Task: estimate the HSEsol result for ZrNbMo2Ge2 (space group P4mm).
Answer: lowest optical phonon at the zone centre (negative if imaginary) 112.8 cm⁻¹

Q: What does HSE06 hybrid DFT give for Ag2FeF6 (space group C2/m)?
A: The computed band gap is 0.00 eV.

Q: What does r2SCAN meta-GGA give for K3SrPu2O9 (space group Cm)?
A: The volume is 16.3 Å³/atom.

Q: What does r2SCAN+U give for Rb4Ni3F10 (space group I4/mmm)?
A: The hole mass (in the ab plane) is 19 m_e.

Q: What does r2SCAN+U give for M-type hexaferrite SrFe12O19?
A: The formation energy is -1.80 eV/atom.

Task: estimate the r2SCAN+U result for Ca2VWO6 (space group C2/m).
Answer: field gradient Vzz (Ca) -2.54 ×10²¹ V/m², field gradient's asymmetry (Ca) 0.44, quadrupole coupling size (Ca) 2.51 MHz, highest NQR line (Ca) 0.527 MHz, field gradient Vzz (V) -0.68 ×10²¹ V/m² and field gradient's asymmetry (V) 0.47

Task: estimate the r2SCAN+rVV10 result for Nb3As4 (space group Cm).
Answer: volume 17.7 Å³/atom

Task: estimate the r2SCAN meta-GGA result for HfNbV (space group Imma).
Answer: field gradient Vzz (Hf) 6.20 ×10²¹ V/m², field gradient's asymmetry (Hf) 0.14, quadrupole coupling size (Hf) 505 MHz, highest NQR line (Hf) 108 MHz, field gradient Vzz (Nb) -9.39 ×10²¹ V/m² and field gradient's asymmetry (Nb) 0.95

Task: estimate the DD-RSH-CAM result for lithium on the hafnium site in ferroelectric orthorhombic hafnium oxide (remark: further charges may be stable).
Answer: transition level above valence band (+2/+1) 1.27 eV, transition level below conduction band (+2/+1) 5.92 eV, transition level above valence band (+1/0) 1.55 eV, transition level below conduction band (+1/0) 5.64 eV, transition level above valence band (0/-1) 1.84 eV and transition level below conduction band (0/-1) 5.34 eV

Q: What does a dielectric-dependent hybrid with spin–orbit coupling give for the Pb0.5Ba0.5TiO3/AgNbO3 heterojunction, pseudomorphic on SrTiO3(001) (remark: this method failed a lab check: barrier for electrons)?
A: The electron barrier from the first layer into the second is -0.494 eV.

Q: What does HSE06 with spin–orbit coupling give for monoclinic barium bismuthate (space group C2/m)?
A: The undoped Seebeck coefficient (600 K) is -168 μV/K and the undoped Seebeck coefficient (900 K) is -118 μV/K.

Task: estimate the AM05 result for Sc2In2GaN5 (space group R3m) (at 20 GPa).
Answer: computed band gap 1.78 eV

In experiments on Mn3Ga (P63/mmc), the ordered moment is 2.4 μB (D0_19, for Mn). In experiments on Mn3Ga (D0_19, P63/mmc), the saturation magnetisation is 0.0591 T (300 K, sputtered film on Ru (0001)).
Q: What does r2SCAN meta-GGA give for D019 Mn3Ga (space group P63/mmc)?
A: The largest atomic moment is 3.76 μB, the magnetisation is 0.77 T, the size of the spin polarisation at Fermi level is 5 % and the lead of parallel spins over the best other order is -94 meV per magnetic atom.

Task: estimate the r2SCAN+U result for KUCl6 (space group C2).
Answer: magnetic moment 0.12 μB/atom

Task: estimate the PET-MAD-S 1.6 (machine-learned potential) result for RhGeS (space group P21/c) (remark: without LO-TO splitting).
Answer: highest zone-center phonon 364 cm-1

Task: estimate the r2SCAN meta-GGA result for LaTiCrB6 (space group Imm2).
Answer: magnetic moment 0.00 μB/atom

Q: What does HSE06 hybrid DFT give for Ag4MnSe4 (space group I-42m)?
A: The computed band gap is 0.00 eV.

Q: What does DFT-LDA give for h-boron nitride (space group P63/mmc) (+2.4% shear strain between [11-20] and [0001])?
A: The lowest optical phonon at the zone centre (negative if imaginary) is 51.98 cm⁻¹.

Q: What does HSE06 with spin–orbit coupling give for Tl2SnO3 (space group Pnma)?
A: The undoped conductivity over relaxation time (900 K) is 0.00033 ×10¹⁸ per Ω m s.

Q: What does r2SCAN meta-GGA give for the (001) surface of Sc3Se (space group Cmcm) (ending in half a plane of ScSe over Sc)?
A: The work function is 3.40 eV.

Q: What does r2SCAN meta-GGA give for the (110) surface plane of copper manganite (space group I41/amd) (terminated by half a plane of Cu, with 2 O beneath)?
A: The outer atoms move out from slab middle (Cu) is -0.73 Å.

Q: What does r2SCAN with spin–orbit coupling give for LaFeCoAs2 (space group I-4m2)?
A: The orbital moments (spins along [1 −1 0], Fe) is 0.081 μB, the orbital moments (spins along [1 −1 0], Co) is 0.097 μB and the orbital moments (spins along c, Co) is 0.078 μB.

Q: What does r2SCAN meta-GGA give for YCu9Si2 (space group I41/amd)?
A: The states at the Fermi level is 0.51 per eV per atom.

Q: What does HSE06 with spin–orbit coupling give for electron carriers in magnesium orthostannate (space group P4122)?
A: The highest power factor over relaxation time (300 K) is 2.4 ×10¹⁰ W/(m K² s), the highest power factor over relaxation time (600 K) is 6.8 ×10¹⁰ W/(m K² s) and the highest power factor over relaxation time (900 K) is 12 ×10¹⁰ W/(m K² s).